First-principles data

compound  symmetry  functional  result
Rb2LiSc3S6  R-3m  r2SCAN+rVV10  volume of the unit cell (hexagonal axes) 788.8 Å³; number of atoms in the cell 36
NaSmTe2  R-3m, No. 166  r2SCAN+rVV10  volume of the unit cell (hexagonal axes, Z = 3) 385.2 Å³
Nb2WC2  R3m, No. 160  GGA-PBEsol  volume of the unit cell (hexagonal axes) 183.2 Å³; number of atoms in the cell 15
TiNbC2  P2/m  r²SCAN  volume of the unit cell 128.8 Å³; number of atoms in the cell 12